Crystal, Symmetry, Method, Result
Sr2SiF8, C2/m, r2SCAN, unit cell volume 310.6 Å³; number of atoms in the cell 22; volume per atom 14.12 Å³
KCaClBr2, Cmcm, r²SCAN+D3(BJ), unit cell volume (Z = 4) 597.4 Å³
L12 PtFe3, Pm-3m, PBE, volume of the conventional unit cell (4 atoms) 52.14 Å³
Ta2ReAl, Fm-3m, r2SCAN, unit cell volume 261.0 Å³; number of formula units Z 4
AgInSe2, C2/m, PET-OMAD-S (machine-learned potential), unit-cell volume 173.3 Å³; number of formula units Z 2
cristobalite-like BPO4, -, r²SCAN+D3, conventional cell volume 124.0 Å³; number of atoms in the cell 12
Ni8SbP2, C2/m, r2SCAN, conventional cell volume 259.7 Å³; number of formula units Z 2
MnPd4Au4, I4/mmm, r2SCAN, unit-cell volume 288.4 Å³; number of atoms in the cell 18
Hf2NbTi2C5, R3m, PBE, "unit cell volume (hexagonal axes, 30 atoms) 340.6 Å³"
Ba2NbMoO6, Fm-3m, HSE06, cell volume V 545.6 Å³; number of atoms in the cell 40
CoPtNi2, R-3m, PBEsol, "unit cell volume (hexagonal axes, 12 atoms) 142.7 Å³; volume per atom 11.89 Å³"
CuScS2, P3m1, r²SCAN+D3, cell volume V (4 atoms) 71.12 Å³
KGdSiS4, P21, r2SCAN, cell volume V 351.7 Å³; number of atoms in the cell 14
SnSeTe, P-3m1, rVV10, cell volume 185.1 Å³; number of atoms in the cell 6
CaScNi4, F-43m, r2SCAN, cell volume 339.1 Å³; number of atoms in the cell 24; volume per atom 14.13 Å³
In2Ga4As5P, Cm, PBEsol, unit cell volume 575.3 Å³; number of atoms in the cell 24
Pb2OFBr, Cmme, HSE06, unit cell volume (Z = 4) 449.5 Å³
ScCuAs2, I4/mmm, r2SCAN, unit cell volume 271.2 Å³; number of formula units Z 4
Pt3S, I4/mmm, r²SCAN+rVV10, cell volume V 270.7 Å³; number of atoms in the cell 16
B2 HfRu, -, LAK, volume of the conventional unit cell 34.77 Å³; number of formula units Z 1; volume per atom 17.38 Å³
cubic CaTiO3, -, PBEsol, volume of the unit cell (Z = 1) 56.81 Å³
ordered Ba0.25Sr0.75O, Cmmm, r2SCAN, volume of the conventional unit cell (16 atoms) 292.3 Å³
CaTi2O4-type MgAl2O4, -, r²SCAN+D3(BJ)-ATM, cell volume 236.8 Å³; number of formula units Z 4
In3GaAs2Bi2, P-4m2, PBEsol+D3, cell volume 250.3 Å³; number of atoms in the cell 8